First-principles data

| Formula | Space group | Case | Theory | Remark | Calculated Eg [eV] | observed |
|---|---|---|---|---|---|---|
| Ta3Fe2Au | P4/mmm | - | HSE06 | - | 0.00 | - |
| intermetallic HfNi6Al | P4/mmm | - | r2SCAN | - | 0.00 | - |
| perfluoronaphthalene (C10F8) | - | +2.4% uniaxial strain along [010], other dimensions held | r²SCAN+D3(BJ) | - | 3.29 | - |
| cerium uranium selenide (Ce2USe4) | I-42d | - | HSE06 | - | 0.00 | - |
| intermetallic ZrNiSn | Cmcm | - | rev-vdW-DF2 | - | 0.00 | ZrNiSn (half-Heusler, F-43m): band gap = 0.66 eV (single crystal, ARPES) |
| KPdS6Br | P312 | - | sX-LDA | - | 0.00 | - |
| FeGa2S4 | P-3m1 | - | HSE06 | - | 2.32 | - |
| nickel iridium oxide (NiIrO4) | P2/c | - | HSE06 | - | 1.05 | - |
| intermetallic Mo2RhCo | P4/mmm | - | HSEsol | - | 0.00 | - |
| RbAg(SO4)2 | C2/m | - | HSE06 | - | 1.71 | - |
| intermetallic Ni5Ga6 | Immm | (001)-oriented surface, 11.9 Å film | PBEsol | - | 0.00 | - |
| Lu(HSeO3)(SeO3)·2H2O | P2_12_12_1 | - | HSE06 | - | 6.13 | - |
| AgGa0.9In0.1O2 | R-3m | disordered solid solution | HSE06 | - | 1.96 | - |
| pyrochlore Sm2Zr2O7 | - | - | HSE06 | 4f levels left out | 4.83 | - |
| intermetallic Hf2Pd3Ag | P4mm | - | PBEsol | - | 0.00 | - |
| Zr3TaC2N2 | R-3m | (11-20) surface, 4.8 Å film | PBEsol | - | 0.00 | - |
| Hf4N4AtBr3 | Fmm2 | - | DD-PBE0 | - | 3.38 | - |
| PtH2Cl6 | C2/c | - | HSE06 | - | 2.87 | - |
| Zn2(O2)F4 | C2/m | - | HSE06 | - | 5.01 | - |
| C17H10N5O8Se4 | P-1 | - | HSE06+D3(BJ) | - | 1.08 | - |
| MgGa2GeN4 | Pmm2 | - | HSE06 | - | 2.29 | - |
| intermetallic KGa3 | I-4m2 | - | r2SCAN | - | 0.42 | - |
| SiTe | R-3m | - | r²SCAN+rVV10 | - | 0.00 | SiTe (amorphous): optical gap = 1.24 eV (mobility edge to mobility edge transition, pump-probe reflectivity) |
| calcium protactinium tantalum sulfide (CaPaTaS6) | P-31c | - | HSE06 | - | 2.31 | - |
| La4AgGeO | Cmcm | - | r2SCAN | - | 0.00 | - |
| InTaO4 | Cmcm | - | M06-SX | - | 5.15 | - |
| barium manganese oxide (Ba35MnO36) | P3m1 | - | r²SCAN0 | - | 4.68 | - |
| C8H4N2S2 | P2_1/c | - | GW (G0W0@r²SCAN) | - | 5.09 | - |
| scandium selenide (Sc2Se3) | Immm | - | PBEsol | - | 0.41 | Sc2Se3 (Fddd): band gap = 2.13 eV |
| Ag3RuF7 | Cm | - | HSE06 | - | 2.59 | - |
| AlN | F-43m | +0.75% uniaxial strain along [111] | HSE06 | - | 4.60 | unstrained AlN (zincblende, F-43m): band gap = 5.34 eV |
| C16H14CuIN2S3 | P-1 | - | HSE06 | - | 2.99 | - |